DFT results

InBPSb (Pmm2)
functional: revTPSS
remark: doubtful: it includes the strain energy of another functional's geometry
E_f: 0.09 eV atom⁻¹

BaPdAs2 (Cmcm)
functional: DFT (r2SCAN)
bare Drude plasma energy: 3.79 eV
lowest of the three principal unscreened plasma energies: 2.03 eV
lowest plasmon energy ħω_pl: 12.11 eV
−Re(ε)/Im(ε) at a wavelength of 633 nm: 0.19
solar absorptance α_s (opaque): 46 %
light transmittance τ_v of a 10 nm layer: 46 %